Simulation summary

formula, space group, method, result
Sc2Mg5In, Amm2, r2SCAN meta-GGA, energy above hull 24 meV/atom; cohesive energy 2.53 eV/atom; states at Fermi level 0.58 per eV per atom; unenhanced Sommerfeld coefficient 10.96 mJ/(mol K²); density 3.03 g/cm³
CaAg2Ga6, Immm, r2SCAN meta-GGA, energy above hull 101 meV/atom; cohesive energy 2.90 eV/atom; states at Fermi level 0.37 per eV per atom; unenhanced Sommerfeld coefficient 7.74 mJ/(mol K²); density 6.25 g/cm³
Sn2SbTe4, Cmmm, r²SCAN+rVV10, energy above hull 34 meV/atom; cohesive energy 3.00 eV/atom; states at Fermi level 0.54 per eV per atom; unenhanced Sommerfeld coefficient 8.96 mJ/(mol K²); density 6.25 g/cm³; formation energy with spin-orbit coupling -0.172 eV/atom
Sc3ZnGa2, P-3m1, r2SCAN meta-GGA, energy above hull 22 meV/atom; cohesive energy 3.79 eV/atom; states at Fermi level 0.52 per eV per atom; unenhanced Sommerfeld coefficient 7.44 mJ/(mol K²); density 5.08 g/cm³
ZrTi2Ni4As4, Pm, r2SCAN meta-GGA, energy above hull 25 meV/atom; cohesive energy 4.89 eV/atom; states at Fermi level 0.20 per eV per atom; unenhanced Sommerfeld coefficient 5.2 mJ/(mol K²); density 7.26 g/cm³
BaCePd2As2, P-3m1, r2SCAN meta-GGA, energy above hull 0.0 meV/atom; cohesive energy 4.55 eV/atom; states at Fermi level 0.68 per eV per atom; unenhanced Sommerfeld coefficient 9.60 mJ/(mol K²); density 7.46 g/cm³
Ag2Zn3Ga2, C2/m, r2SCAN meta-GGA, energy above hull 88 meV/atom; cohesive energy 2.21 eV/atom; states at Fermi level 0.29 per eV per atom; unenhanced Sommerfeld coefficient 4.83 mJ/(mol K²); density 8.13 g/cm³
TiNbGa2, Amm2, r2SCAN meta-GGA, energy above hull 37 meV/atom; cohesive energy 4.65 eV/atom; states at Fermi level 0.57 per eV per atom; unenhanced Sommerfeld coefficient 5.40 mJ/(mol K²); density 7.12 g/cm³